First-principles data

Calculations on rhombohedral ZrPtNi$_3$Pd (space group R3m) with DFT-LDA yield a unit cell volume (hexagonal axes) of 234.9 Å³ and a number of formula units Z of 3.

Calculations on orthorhombic C$_4$H$_6$N$_2$Te$_2$Ge (space group Pmmn) with r2SCAN+D3(BJ) yield a unit cell volume of 493.2 Å³ and a number of atoms in the cell of 30.

With HSE06+D3(BJ), we obtain for 1T-VSe$_2$ a unit cell volume (3 atoms) of 56.93 Å³ and a volume per atom of 18.98 Å³.

Calculations on Pb3CdSe2Te2 (space group R3m) with r2SCAN+SOC yield a unit cell volume (hexagonal axes) of 942.9 Å³, a number of formula units Z of 3 and a volume per atom of 39.29 Å³.

Calculations on cubic YPdLi$_4$ (space group F$\bar{4}$3m) with r2SCAN-L yield a unit cell volume (Z = 4) of 414.0 Å³ and a volume per atom of 17.25 Å³.

Calculations on cubic Nb$_6$BiSb (space group Pm$\bar{3}$) with DFT (PBEsol) yield a unit cell volume (Z = 1) of 146.1 Å³.

With DFT-LDA, we obtain for hexagonal Ga$_2$TeS (space group P6$_3$mc) a unit cell volume (8 atoms) of 197.9 Å³.

Calculations on cubic Li$_2$TiTeO$_6$ (space group Fm$\bar{3}$m) with MACE-MPA-0 (machine-learned potential) yield a unit cell volume of 460.3 Å³, a number of formula units Z of 4 and a volume per atom of 11.51 Å³.

Calculations on tetragonal RbAlF$_4$ (space group P4/mbm) with r2SCAN+rVV10 yield a unit cell volume (Z = 2) of 160.9 Å³.

Calculations on CeCu2Al5 intermetallic (space group Immm) with r2SCAN meta-GGA yield a unit cell volume of 275.4 Å³ and a number of formula units Z of 2.

Calculations on CaAu2In (space group Fm-3m) with AM05 yield a unit cell volume (Z = 4) of 330.7 Å³ and a volume per atom of 20.67 Å³.

Calculations on rhombohedral MnSnO$_3$ (space group R3c) with DFT (PBE) yield a unit cell volume (hexagonal axes) of 372.1 Å³ and a number of atoms in the cell of 30.

Calculations on LaY3O6 (space group R3) with DFT (PBE) yield a unit cell volume (hexagonal axes) of 462.9 Å³ and a number of atoms in the cell of 30.

With r2SCAN meta-GGA, we obtain for orthorhombic WCrRe$_2$B$_2$ (space group Fmm2) a unit cell volume (24 atoms) of 270.0 Å³ and a volume per atom of 11.25 Å³.

With r2SCAN meta-GGA, we obtain for Rb2MnH6 (space group Fm-3m) a unit cell volume of 618.1 Å³ and a number of atoms in the cell of 36.

Calculations on tetragonal ZnSnSb$_2$ (space group I$\bar{4}$2d) with PET-OMAD-S (machine-learned potential) yield a unit cell volume of 495.1 Å³, a number of atoms in the cell of 16 and a volume per atom of 30.94 Å³.